Calculations on Ga12Zn6Au (space group #148) with r²SCAN yield a cell volume (hexagonal axes) of 1007 Å³ and a number of atoms in the cell of 57. Calculations on Ni4PdAgIn6 (space group P2/m) with BEEF-vdW yield a cell volume of 236.0 Å³ and a number of formula units Z of 1. With WC, we obtain for Ta3SiGe4 (space group P-43m) a cell volume of 190.1 Å³, a number of formula units Z of 1 and a volume per atom of 23.76 Å³. Calculations on Sn4GeS3Te2 (space group #160) with PET-OMat-S (machine-learned potential) yield a cell volume (hexagonal axes) of 816.2 Å³ and a number of atoms in the cell of 30. With PBEsol, we obtain for zircon-type scandium phosphate (space group #141) a cell volume of 250.6 Å³, a number of formula units Z of 4 and a volume per atom of 10.44 Å³. With r²SCAN+rVV10, we obtain for Hf10In3Sb3 (space group P-62m) a cell volume (16 atoms) of 344.0 Å³. Calculations on A-site-ordered Mn2NdBaO6 with r²SCAN yield a cell volume of 117.0 Å³ and a number of atoms in the cell of 10. Calculations on Y5Cu2O6H2Se2S2 (space group #166) with r²SCAN+D4 yield a cell volume (hexagonal axes) of 901.2 Å³, a number of atoms in the cell of 57 and a volume per atom of 15.81 Å³. Calculations on MnVB4 (space group #191) with r²SCAN yield a cell volume (6 atoms) of 46.62 Å³ and a volume per atom of 7.770 Å³. Calculations on PbSnS2 (space group Pmmn) with PET-MAD-S 1.6 (machine-learned potential) yield a cell volume (Z = 2) of 206.6 Å³. Calculations on tungsten disulfide (space group #136) with PET-OMAD-S (machine-learned potential) yield a cell volume of 108.2 Å³ and a number of formula units Z of 2. Calculations on Ti9O4N7 (space group #164) with r²SCAN yield a cell volume (Z = 1) of 204.6 Å³ and a volume per atom of 10.23 Å³. Calculations on LaSrPSe (space group #160) with vdW-DF2 yield a cell volume (hexagonal axes) of 378.1 Å³ and a number of atoms in the cell of 12. With SevenNet-0 (machine-learned potential), we obtain for Pt2GeSi (space group #11) a cell volume of 130.2 Å³, a number of formula units Z of 2 and a volume per atom of 16.28 Å³. Calculations on SnInW6 (space group #200) with r²SCAN yield a cell volume of 133.8 Å³ and a number of atoms in the cell of 8. Calculations on Hf3Nb3CN5 (space group P3m1) with PBE yield a cell volume of 136.1 Å³ and a number of atoms in the cell of 12. Calculations on TiTaC (space group #8) with HSE06 yield a cell volume (Z = 6) of 239.0 Å³. With r²SCAN+SOC, we obtain for lutetium monogermanide (space group #63) a cell volume of 167.1 Å³ and a number of atoms in the cell of 8. Calculations on CuPd3Pt2 (space group #123) with r²SCAN+SOC yield a cell volume (Z = 1) of 86.77 Å³. With r²SCAN, we obtain for Al3Ag (space group #123) a cell volume (Z = 1) of 64.77 Å³. With SCAN+rVV10, we obtain for LiCdP (space group R-3m) a cell volume (hexagonal axes, Z = 6) of 339.0 Å³ and a volume per atom of 18.83 Å³. With PBE, we obtain for MnBC (space group #187) a cell volume of 24.69 Å³ and a number of formula units Z of 1. Calculations on V2PbSrLi2O8 (space group #7) with r²SCAN yield a cell volume of 394.5 Å³ and a number of atoms in the cell of 28. With PBEsol, we obtain for ScLuCsCAs (space group #99) a cell volume of 302.1 Å³ and a number of atoms in the cell of 10. Calculations on TaKS3 (space group #161) with PET-OMAD-S+D3(BJ) (machine-learned potential) (remark: doubtful) yield a cell volume (hexagonal axes, 30 atoms) of 643.4 Å³. Calculations on Bi3Sr5 (space group #193) with r²SCAN+rVV10 yield a cell volume of 605.9 Å³ and a number of formula units Z of 2. Calculations on YLiTe2 (space group #164) with r²SCAN+rVV10 yield a cell volume (Z = 1) of 113.9 Å³. With MACE-MPA-0 (machine-learned potential), we obtain for CrCa3O6 (space group #146) a cell volume (hexagonal axes, Z = 3) of 391.8 Å³. Calculations on CdPd5As (space group #123) with PET-MAD-S 1.6 (machine-learned potential) yield a cell volume of 112.7 Å³ and a number of formula units Z of 1. With MACE-MPA-0 (machine-learned potential), we obtain for Li4S3O (space group #156) a cell volume (8 atoms) of 116.2 Å³. With r²SCAN+rVV10, we obtain for K2MnI4 (space group P21/m) a cell volume (14 atoms) of 570.5 Å³. With EAM (force field), we obtain for CuMg2 (space group #70) (remark: doubtful: it relaxed to a cell whose proportions differ from the given one's by over 8%) a cell volume of 939.7 Å³ and a number of atoms in the cell of 48.